compound	symmetry	system	method	remark	result
film of amorphous Ta0.9Sc0.1O2.06N0.23 on GaN	-	-	r2SCAN with hybrid band edges	a learned potential made the glass; this method failed a lab check: barrier for electrons	electron barrier height 1.212 eV
iron molybdenum oxide Fe2MoO6	#60	-	r2SCAN	-	modulus of elasticity in shear 55 GPa; modulus of elasticity 148 GPa
denningite-type MnTe2O5	-	-	r2SCAN+U	-	heat of formation -1.44 eV atom⁻¹
GeSi5	Cmc21	-	HSE06+D3	-	calculated energy gap 0.88 eV
Sc3Cu	Pnma	-	r2SCAN	-	mean atomic volume 20.9 Å³ per atom
scheelite-type lutetium orthovanadate(101)	-	slab thickness = 13.5 Å	HSE06	-	surface IP 7.08 eV
BaAs2F8	#12	-	r2SCAN+rVV10	-	mean atomic volume 14.6 Å³ per atom
ordered ZnSe0.5S0.5	#115	excess electron self-trapped as a small polaron	r2SCAN	no self-trapped carrier was found	EST 0.00 eV
MgV3O4F4	#6	-	HSE06	-	max abs(m) in V atomic spheres 1.46 Bohr magnetons
Sr2InSnN	P21/m	-	r2SCAN+rVV10	-	400–700 nm absorption cross section per volume of a sphere in water in the small-particle limit 14 μm²/μm³; 700–1350 nm absorption cross section per volume of a sphere in water in the small-particle limit 2.7 μm²/μm³
intermetallic Y5Pd4Cu	#123	-	r2SCAN	-	shortest Y–Cu bond length 3.01 angstrom; shortest Y–Pd bond length 3.02 angstrom
K2GeSe3	P-1	-	r2SCAN+rVV10 with HSE06 band edges	-	n-type doping limit below the CBM 0.31 eV
Fe2GaGe	P4/mmm	-	r2SCAN	-	mass density 7.94 g cm⁻³; ΔE vs. competing phases 202 meV/atom; cohesive energy per atom 3.90 eV atom⁻¹; D(EF) 0.55 per eV per atom
cesium silver fluoride Cs3AgF7	#127	-	r2SCAN	has imaginary modes; without LO-TO splitting	highest-frequency Γ mode without LO–TO splitting 613 cm⁻¹
LiEuBS3	#62	-	r2SCAN	-	EFG tensor eigenvalue Vzz for Li 0.155 ×10²¹ V/m²; Li quadrupolar asymmetry parameter ηQ 0.88; unsigned quadrupole coupling constant (QCC) of Li 0.150 MHz; highest NQR transition frequency for Li 0.084 MHz; EFG tensor eigenvalue Vzz for Eu -3.43 ×10²¹ V/m²; Eu quadrupolar asymmetry parameter ηQ 0.54
intermetallic FeNi4Cu	#47	-	r2SCAN	-	average Bader volume of Fe 10.3 Å^3; average Bader volume of Ni 11.1 Å^3; average Bader volume of Cu 10.8 Å^3
BaAlSi5O2N7	P1	-	r2SCAN	signs depend on the cell's orientation	piezoelectric charge constant (d31) -0.4 pC/N; piezoelectric charge constant (d32) 0.9 pC/N; piezoelectric charge constant (d33) -1.3 pC/N; piezoelectric charge constant (d34) 1.0 pC/N; piezoelectric charge constant (d35) 0.6 pC/N; piezoelectric charge constant (d36) -3.3 pC/N
Sr2RhO4 (distrontium rhodate)	#139	dilute limit of Cu doping	r2SCAN	it replaces Rh	heat of solution ΔH_sol at the solubility limit 0.53 eV; volume difference relative to the pure host -1.5 Å³ per solute atom; impurity magnetic moment 0.7 Bohr magnetons
Ti2Mn3Fe	R-3m	-	r2SCAN	-	modulus of elasticity in shear 88.4 GPa; modulus of elasticity 220 GPa; Poisson coefficient 0.25; mass density 6.61 g cm⁻³; bulk modulus B 144 GPa; elastic anisotropy index Aᵁ 0.12
Ba6Hf5S16	I4/mmm	-	HSE06 + spin-orbit coupling	-	Seebeck coefficient at zero doping and T = 900 K -511 uV/K
niobium vanadium sulfide NbVS4	#6	-	r2SCAN+rVV10	-	unsigned quadrupole coupling constant (QCC) of V 6.11 MHz; highest NQR transition frequency for V 1.26 MHz
Na6Au2Ga	R-3m	-	r2SCAN	-	gold 5d density of states at the Fermi energy per eV per gold atom 0.073; gallium 4s density of states at the Fermi energy per eV per gallium atom 0.042; gallium 4p density of states at the Fermi energy per eV per gallium atom 1.83
amorphous Ga39Al31Zn30 oxide	-	-	r2SCAN+rVV10	a learned potential made the glass	ρ 4.649 g cm⁻³; modulus of elasticity 108.279 GPa; ⟨CN_cation⟩ 4.393; average bond length 1.885 angstrom; formation energy -2.290 eV atom⁻¹
intermetallic NdFe2Al	#51	-	r2SCAN+rVV10	4f moments left out; the magnetic order is undecided	maximum magnetic moment on an individual atom 2.51 Bohr magnetons; magnetization 0.66 T; magnitude of the spin polarization at the Fermi level 1 %; energy of the lowest non-ferromagnetic order relative to the ferromagnetic state 1 meV per magnetic atom
zirconium tantalum niobium boride ZrTa2NbB4	#25	-	r2SCAN	-	average Bader volume of Zr 12.4 Å^3; average Bader volume of Ta 14.2 Å^3; average Bader volume of Nb 12.9 Å^3; average Bader volume of B 10.2 Å^3
intermetallic Y8PtGa2	#12	-	r2SCAN	-	single-crystal elastic constant C46 5.5 GPa
Tl5S2I	#140	-	r2SCAN+rVV10	-	heat of formation -0.48 eV atom⁻¹
GaAl2B2N5	#44	2 GPa	r2SCAN	-	unit-cell parameter a 2.867 angstrom; lattice constant b 14.23 angstrom; unit cell dimension c 4.200 angstrom; mass density 4.173 g cm⁻³; avg. NN distance rNN 1.688 angstrom; smallest first-neighbour distance of nitrogen 1.578 angstrom
intermetallic TiTa4	#166	-3.6% biaxial strain parallel to (0001)	r2SCAN+SOC	-	mean atomic volume 17.2 Å³ per atom
ordered In0.6Ga0.4	#127	-	r2SCAN	-	imaginary dielectric function ε2 (interband only) at 3 eV 6.0; imaginary dielectric function ε2 (interband only) at 5 eV 1.4
Sr6N3Cl2F	P-3m1	-	r2SCAN	-	nitrogen 2p occupation number per atom 4.9; N 2p-band center vs. VBM (occupied states) -0.33 eV; chlorine 3p occupation number per atom 5.8; Cl 3p-band center vs. VBM (occupied states) -4.87 eV; fluorine 2p occupation number per atom 5.8; F 2p-band center vs. VBM (occupied states) -5.98 eV
calcium copper scandium telluride CaCuScTe3	#63	-	r2SCAN+rVV10	-	EFG tensor eigenvalue Vzz for Ca -1.13 ×10²¹ V/m²; Ca quadrupolar asymmetry parameter ηQ 0.29; unsigned quadrupole coupling constant (QCC) of Ca 1.11 MHz; highest NQR transition frequency for Ca 0.237 MHz; EFG tensor eigenvalue Vzz for Cu 0.69 ×10²¹ V/m²; Cu quadrupolar asymmetry parameter ηQ 0.10